DFT results

1. Pt3AgRh4 (P2/m): PBEsol formation energy 0.0 eV per atom